Computed values

Calculations on conduction electrons in zircon-type YAsO<sub>4</sub> in I4<sub>1</sub>/amd with HSE06+SOC yield a highest power factor over relaxation time (300 K) of 2.8 ×10¹⁰ W/(m K² s), a highest power factor over relaxation time (600 K) of 7.8 ×10¹⁰ W/(m K² s) and a highest power factor over relaxation time (900 K) of 14 ×10¹⁰ W/(m K² s).